DFT results

Crystal	Symmetry	Method	Remark	Result
Sm2Rh7	R-3m	PBE	-	volume of the unit cell (hexagonal axes) 952.0 Å³; number of formula units Z 6
rhenium triboride (ReB3)	R-3m	PBEsol	-	volume of the conventional unit cell (hexagonal axes) 216.6 Å³; number of atoms in the cell 24
Cd4Pt4Si3Ge	Pm	PET-OMAD-S (machine-learned potential)	doubtful: it relaxed to a cell whose proportions differ from the given one's by over 8%	conventional cell volume (12 atoms) 200.5 Å³; volume per atom 16.71 Å³
ScCo2Ga2	I4/mmm	r2SCAN	-	unit cell volume (Z = 2) 148.3 Å³
BaCuBi	P-6m2	PBEsol	-	unit cell volume (Z = 1) 89.09 Å³; volume per atom 29.70 Å³
In2GaN3	P-3m1	r2SCAN	-	cell volume V (Z = 1) 69.48 Å³; volume per atom 11.58 Å³
Al7PAs4Sb2	R3m	r2SCAN+D3(BJ)-ATM	-	volume of the unit cell (hexagonal axes) 1010 Å³; number of formula units Z 3
Cs2HgSn3S8	P212121	MS2	-	cell volume V (Z = 4) 1830 Å³; volume per atom 32.68 Å³